Computed values

Formula & Space group & Functional & Result \\
\hline
barium scandium rhodium oxide (Ba3ScRhO6) & R-3c & r²SCAN & √⟨u²⟩ per Cartesian component for Ba at 0 K 0.035 Å; √⟨u²⟩ per Cartesian component for Sc at 0 K 0.039 Å; √⟨u²⟩ per Cartesian component for Rh at 0 K 0.030 Å; √⟨u²⟩ per Cartesian component for O at 0 K 0.057 Å \\
CuInSeS & Cc & r²SCAN & √⟨u²⟩ per Cartesian component for Cu at 0 K 0.055 Å; √⟨u²⟩ per Cartesian component for In at 0 K 0.041 Å; √⟨u²⟩ per Cartesian component for Se at 0 K 0.043 Å; √⟨u²⟩ per Cartesian component for S at 0 K 0.051 Å \\